Simulation summary

[r²SCAN with HSE06 band edges] Pr5Si2O8(SeO3)3F [P-1], N_{O} defect, site 2i at 0.36 0.67 0.09: emission width at 300 K (electron capture at charge 0) = 0.59 eV
[r²SCAN shifted to the HSE06 gap] BaAcNpO6 [P-31c]: refractive index at 589 nm (across c) = 2.09, refractive index at 589 nm (along c) = 1.93
[r²SCAN+rVV10] Pt(111) on Nb2O5(100) (B-type pentoxide structure) (remark: this method failed a lab check: a work of adhesion's change between two substrates): work of separation = 0.87 J/m², work of adhesion (at most twice the metal's surface energy) = 0.87 J/m², contact angle = 126 degrees
[EAM (force field)] Zr5Pt3 [P-4m2]: volume = 20.6 Å³ per atom
[r²SCAN] V3CoN [Cmcm] (remark: metallic, and in good metals electrons carry most of the heat): bulk over shear modulus = 2.15, longitudinal sound speed = 7.55 km/s, transverse sound speed = 4.05 km/s, mean sound speed = 4.52 km/s, Debye temperature = 604 K, minimum lattice thermal conductivity = 1.8 W/(m K)
[PBEsol+D3(BJ)] C2H6Cl2STe [P21]: calculated smallest direct gap = 2.293 eV
[r²SCAN] Cs4Zn6Ga4SnBi12 [I-43m]: net moment = 0.00 μB per atom
[r²SCAN + spin-orbit coupling] Ti2Co3Sn [P-3m1]: spin magnetisation = 0.42 T
[r²SCAN+U] MgCo3P8O24 [C2]: gap slope with pressure = -21.7 meV/GPa, calculated gap slope with log volume = 1.47 eV, calculated least direct gap slope with log volume = 1.51 eV, log moment slope with log volume = 0.00, hydrostatic bulk modulus = 67.8 GPa
[r²SCAN + spin-orbit coupling] tetragonal chalcocite (Cu2S), holes (remark: The undoped crystal's own electrons and holes change the coefficient by 10 μV/K or more up to 10¹⁹ per cm³ at 900 K, and the second set's often at heavier doping and lower temperature too. Those values, of which some even have their sign reversed, hang on the gap, and on giving electrons and holes the same relaxation time. r2SCAN usually makes a gap too narrow): Seebeck coefficient at 600 K (doping 1e+18 per cm³) = 782 μV/K, Seebeck coefficient at 600 K (doping 1e+19 per cm³) = 588 μV/K, Seebeck coefficient at 600 K (doping 1e+20 per cm³) = 391 μV/K, Seebeck coefficient at 600 K (doping 1e+21 per cm³) = 202 μV/K
[r²SCAN+rVV10] CPONCl2 [P21/c]: mean Bader basin volume (C) = 5.3 Å³, mean Bader basin volume (P) = 15.1 Å³, mean Bader basin volume (O) = 18.7 Å³, mean Bader basin volume (N) = 17.8 Å³, mean Bader basin volume (Cl) = 31.3 Å³
[r²SCAN] Ca4Au3 [R-3m]: elastic constant (C11) = 64.6 GPa, elastic constant (C12) = 36.2 GPa, elastic constant (C13) = 30.8 GPa, elastic constant (C33) = 59.2 GPa, elastic constant (C44) = 19.4 GPa, elastic constant (C14) = 3.1 GPa